compound; symmetry; case; method; remark; result
Pt₄Cu; I4/m, no. 87; -0.8% biaxial strain in the (001) plane; PET-MAD-S 1.6 (machine-learned potential); -; "energy relative to the unstrained structure 1.237 meV atom⁻¹; average in-plane stress (σxx + σyy)/2 (tensile > 0) -1.746 GPa"
Al₃Pt₂; P3̄m1, no. 164; +2% uniaxial strain along [11-20]; PET-MAD-S 1.6 (machine-learned potential); -; "energy relative to the unstrained structure 3.577 meV atom⁻¹; uniaxial stress (tension positive) 3.583 GPa"
nine-layer rhombohedral RuBaO₃; -; -3.6% uniaxial strain along [11-20], other dimensions held; r²SCAN; -; "energy relative to the unstrained structure 11.77 meV atom⁻¹; uniaxial stress (tension positive) -7.938 GPa"
K₃HCl₂; P3̄m1, no. 164; -1.5% uniaxial strain along [11-20]; r²SCAN; -; "energy relative to the unstrained structure 0.413 meV atom⁻¹; uniaxial stress (tension positive) -0.308 GPa"
Al2AsSb; P-4m2; +1.2% biaxial strain in the (001) plane; rSCAN; -; "energy relative to the unstrained structure 2.293 meV atom⁻¹; average in-plane stress (σxx + σyy)/2 (tensile > 0) 1.180 GPa"
CoTi; Pm3̄m, no. 221; -2.4% uniaxial strain along [111]; PET-OMat-S (machine-learned potential); -; "energy relative to the unstrained structure 4.447 meV atom⁻¹; uniaxial stress (tension positive) -4.524 GPa"
InB3N2P2; Pmm2; -1.5% biaxial strain in the (010) plane; rev-vdW-DF2; -; "energy relative to the unstrained structure 11.90 meV atom⁻¹; average in-plane stress (σxx + σyy)/2 (tensile > 0) -9.189 GPa"
Mo₃S₃Se₂Te; Cm, no. 8; +0.75% biaxial strain in the (001) plane; MACE-MPA-0+D3(BJ) (machine-learned potential); -; "energy relative to the unstrained structure 1.608 meV atom⁻¹; average in-plane stress (σxx + σyy)/2 (tensile > 0) 1.697 GPa"
VLuPO; Pmma, no. 51; +2% biaxial strain in the (100) plane, other dimensions held; MACE-MPA-0+D3(BJ) (machine-learned potential); -; "energy relative to the unstrained structure 12.02 meV atom⁻¹; average in-plane stress (σxx + σyy)/2 (tensile > 0) 5.486 GPa"
Al₂In₃PSb₄; Cm, no. 8; +1.5% shear strain between [010] and [001]; PBEsol; -; "energy relative to the unstrained structure 0.483 meV atom⁻¹; shearing stress (τ) 0.343 GPa"
chalcopyrite GaCuS₂; -; -3.6% biaxial strain in the (110) plane; r²SCAN; -; "energy relative to the unstrained structure 25.87 meV atom⁻¹; average in-plane stress (σxx + σyy)/2 (tensile > 0) -6.236 GPa"
antifluorite Mg₂Si; -; -1.2% uniaxial strain along [001]; r²SCAN; -; "energy relative to the unstrained structure 1.168 meV atom⁻¹; uniaxial stress (tension positive) -1.475 GPa"
CoTaSc₂; Imm2, no. 44; +1% biaxial strain in the (010) plane; PET-OMAD-S (machine-learned potential); -; "energy relative to the unstrained structure 2.299 meV atom⁻¹; average in-plane stress (σxx + σyy)/2 (tensile > 0) 2.077 GPa"
B₂NP; I4̄2d, no. 122; -2.4% biaxial strain in the (001) plane; PBEsol; -; "energy relative to the unstrained structure 17.55 meV atom⁻¹; average in-plane stress (σxx + σyy)/2 (tensile > 0) -14.17 GPa"
C₂H₇N₃O₂; P1̄, no. 2; +2.4% biaxial strain in the (010) plane, other dimensions held; r²SCAN+D3(BJ); -; "energy relative to the unstrained structure 1.215 meV atom⁻¹; average in-plane stress (σxx + σyy)/2 (tensile > 0) 0.942 GPa"
Mo₃SSe₄Te; Cm, no. 8; -2.4% biaxial strain in the (100) plane; GFN1-xTB (tight binding); doubtful: it relaxed to a cell whose proportions differ from the given one's by over 8%; "energy relative to the unstrained structure 8.432 meV atom⁻¹; average in-plane stress (σxx + σyy)/2 (tensile > 0) -3.093 GPa"
ZrSiC2; P63mc; -1.5% biaxial strain in the (0001) plane; r²SCAN; -; "energy relative to the unstrained structure 6.457 meV atom⁻¹; average in-plane stress (σxx + σyy)/2 (tensile > 0) -5.253 GPa"
L12 SnPt₃; Pm3̄m, no. 221; +2% biaxial strain in the (001) plane, other dimensions held; PET-OMat-S (machine-learned potential); -; "energy relative to the unstrained structure 16.24 meV atom⁻¹; average in-plane stress (σxx + σyy)/2 (tensile > 0) 7.227 GPa"
LN-type SnZnO₃; -; +3% biaxial strain in the (11-20) plane; PET-OMAD-S+D3(BJ) (machine-learned potential); -; "energy relative to the unstrained structure 16.35 meV atom⁻¹; average in-plane stress (σxx + σyy)/2 (tensile > 0) 7.523 GPa"
CaSr₂BaSe₄; P2/m, no. 10; -3% uniaxial strain along [100]; AM05; -; "energy relative to the unstrained structure 5.144 meV atom⁻¹; uniaxial stress (tension positive) -1.721 GPa"
GaIn₃P₂Sb₂; C2, no. 5; +2% biaxial strain in the (100) plane; PBEsol; -; "energy relative to the unstrained structure 5.110 meV atom⁻¹; average in-plane stress (σxx + σyy)/2 (tensile > 0) 1.416 GPa"
rock-salt YN; Fm-3m; +1.5% biaxial strain in the (001) plane, other dimensions held; PBEsol; -; "energy relative to the unstrained structure 8.212 meV atom⁻¹; average in-plane stress (σxx + σyy)/2 (tensile > 0) 5.867 GPa"
NaBO₂; Cmc2₁, no. 36; -1.5% uniaxial strain along [010]; PBEsol; -; "energy relative to the unstrained structure 0.476 meV atom⁻¹; uniaxial stress (tension positive) -0.748 GPa"
SnZnAg₂S₄; I4̄2m, no. 121; +1.5% biaxial strain in the (001) plane, other dimensions held; WC; -; "energy relative to the unstrained structure 4.088 meV atom⁻¹; average in-plane stress (σxx + σyy)/2 (tensile > 0) 1.855 GPa"
TiNa₂K₂Te₄; C222, no. 21; +2% biaxial strain in the (100) plane, other dimensions held; PBEsol; -; "energy relative to the unstrained structure 1.518 meV atom⁻¹; average in-plane stress (σxx + σyy)/2 (tensile > 0) 0.296 GPa"
wolframite NbInO₄; -; +3% shear strain between [100] and [010]; PBEsol; -; "energy relative to the unstrained structure 1.972 meV atom⁻¹; shearing stress (τ) 1.752 GPa"
rutile PbO₂; -; +4.5% shear strain between [001] and [110]; PBEsol; -; "energy relative to the unstrained structure 3.939 meV atom⁻¹; shearing stress (τ) 1.973 GPa"
Pb₃SeTe₂; Immm, no. 71; -1% biaxial strain in the (001) plane; SevenNet-l3i5 (machine-learned potential); -; "energy relative to the unstrained structure 1.544 meV atom⁻¹; average in-plane stress (σxx + σyy)/2 (tensile > 0) -0.747 GPa"
SnGe7C2; I-4m2; +2% biaxial strain in the (100) plane; r²SCAN; -; "energy relative to the unstrained structure 7.989 meV atom⁻¹; average in-plane stress (σxx + σyy)/2 (tensile > 0) 3.308 GPa"
Bi₂CoO₆; P3̄1m, no. 162; +2.4% uniaxial strain along [0001]; r²SCAN; -; energy relative to the unstrained structure 2.321 meV atom⁻¹
Pt₆MnCr; P4/mmm, no. 123; -1% biaxial strain in the (110) plane; SevenNet-0 (machine-learned potential); -; "energy relative to the unstrained structure 2.020 meV atom⁻¹; average in-plane stress (σxx + σyy)/2 (tensile > 0) -2.078 GPa"
RbIn2TlSe4; P-6m2; +2% biaxial strain in the (10-10) plane, other dimensions held; SevenNet-0 (machine-learned potential); -; "energy relative to the unstrained structure 4.692 meV atom⁻¹; average in-plane stress (σxx + σyy)/2 (tensile > 0) 1.220 GPa"